With r2SCAN+rVV10, we obtain for orthorhombic Pb2InGaTe5 in Cmc21, No. 36 a conventional cell volume (36 atoms) of 1279 Å³.

With revTPSS, we obtain for B2 NiAl a conventional cell volume of 23.40 Å³ and a number of formula units Z of 1.

Calculations on rhombohedral Ta3C2As2 in R-3m, No. 166 with r²SCAN yield a conventional cell volume (hexagonal axes, 21 atoms) of 300.3 Å³ and a volume per atom of 14.30 Å³.

Calculations on hexagonal ZrMoCN in P-6, No. 174 with MACE-MPA-0 (machine-learned potential) yield a conventional cell volume of 143.3 Å³ and a number of atoms in the cell of 12.

With r²SCAN, we obtain for TiFeIrGa in F-43m a conventional cell volume of 212.6 Å³ and a number of formula units Z of 4.

With r²SCAN, we obtain for BeP2 in P21/c a conventional cell volume of 389.8 Å³, a number of atoms in the cell of 24 and a volume per atom of 16.24 Å³.

With r²SCAN, we obtain for trigonal CaPbWO6 in P312, No. 149 a conventional cell volume (Z = 1) of 125.7 Å³.

Calculations on LiNbO3-type NiTiO3 with GGA-PBEsol yield a conventional cell volume (hexagonal axes, 30 atoms) of 293.4 Å³.

Calculations on wurtzite ZnS in P63mc, No. 186 with GGA-PBE yield a conventional cell volume (Z = 2) of 80.79 Å³.

With PET-MAD-S 1.6 (machine-learned potential), we obtain for SnTe in P63/mmc a conventional cell volume (4 atoms) of 132.2 Å³.

With DFT-LDA, we obtain for rhombohedral GeSe a conventional cell volume (hexagonal axes, Z = 3) of 128.3 Å³.

Calculations on rhombohedral In8Se7S in R3m, No. 160 with MACE-MPA-0+D3(BJ) (machine-learned potential) yield a conventional cell volume (hexagonal axes) of 1437 Å³, a number of formula units Z of 3 and a volume per atom of 29.95 Å³.

Calculations on TbNi2Ge2 in I4/mmm with r²SCAN yield a conventional cell volume (10 atoms) of 159.4 Å³ and a volume per atom of 15.94 Å³.

Calculations on tetragonal Mg6CuZn in I4/mmm, No. 139 with PET-OMat-S (machine-learned potential) yield a conventional cell volume of 314.9 Å³ and a number of formula units Z of 2.

Calculations on tetragonal LiErO2 with r²SCAN yield a conventional cell volume (Z = 4) of 196.0 Å³.

Calculations on Fr5CuO2Te in P4/mmm with r2SCAN+rVV10 yield a conventional cell volume (Z = 1) of 350.4 Å³ and a volume per atom of 38.93 Å³.

With r²SCAN, we obtain for tetragonal Pd7Tl in I4/mmm, No. 139 a conventional cell volume (16 atoms) of 251.2 Å³.

With PET-OMat-S (machine-learned potential), we obtain for hexagonal BaNiS3 in P63/mmc, No. 194 a conventional cell volume (10 atoms) of 219.5 Å³ and a volume per atom of 21.95 Å³.

With r²SCAN, we obtain for monoclinic Cd3V2O8 in P21, No. 4 a conventional cell volume of 364.3 Å³ and a number of formula units Z of 2.

Calculations on Pd3In2As in Cmcm with r²SCAN yield a conventional cell volume (Z = 4) of 451.9 Å³.

With HSEsol, we obtain for monoclinic LiCd2AlS4 in Pm, No. 6 a conventional cell volume of 177.8 Å³ and a number of formula units Z of 1.

Calculations on orthorhombic CBr4 in Cmc21, No. 36 with SevenNet-0+D3(BJ) (machine-learned potential) (remark: doubtful: it relaxed to a cell whose proportions differ from the given one's by over 8%) yield a conventional cell volume of 568.9 Å³ and a number of atoms in the cell of 20.

With r²SCAN, we obtain for cubic LiVFeSi in F-43m, No. 216 a conventional cell volume of 173.9 Å³, a number of formula units Z of 4 and a volume per atom of 10.87 Å³.

Calculations on tetragonal GaF in P4/nmm, No. 129 with r2SCAN+rVV10 yield a conventional cell volume (Z = 2) of 60.60 Å³ and a volume per atom of 15.15 Å³.

With PET-OMAD-S (machine-learned potential), we obtain for GaAl2BN4 in Pm a conventional cell volume of 75.54 Å³ and a number of formula units Z of 1.

Calculations on rhombohedral NaAgYInI6 in R3, No. 146 with SCAN+rVV10 yield a conventional cell volume (hexagonal axes) of 1157 Å³ and a number of atoms in the cell of 30.

With SevenNet-0 (machine-learned potential), we obtain for Zn2SSe in P-4m2 a conventional cell volume of 87.54 Å³, a number of formula units Z of 1 and a volume per atom of 21.88 Å³.

With r2SCAN+rVV10, we obtain for tetragonal GeS2 in I-42d, No. 122 a conventional cell volume of 279.7 Å³ and a number of atoms in the cell of 12.

With DFT-LDA, we obtain for rhombohedral SrIn2P2 in R-3m, No. 166 a conventional cell volume (hexagonal axes) of 373.4 Å³ and a number of formula units Z of 3.

Calculations on orthorhombic CaSn in Cmcm, No. 63 with PBE+D3(BJ) yield a conventional cell volume (8 atoms) of 237.5 Å³.

Calculations on tetragonal BaNd2Mn2O7 in I4/mmm, No. 139 with PBE+U yield a conventional cell volume (Z = 2) of 322.8 Å³ and a volume per atom of 13.45 Å³.

Calculations on tetragonal Rb2PbSnCl6 in P4/mmm, No. 123 with revPBE+D3(BJ) yield a conventional cell volume (10 atoms) of 354.0 Å³.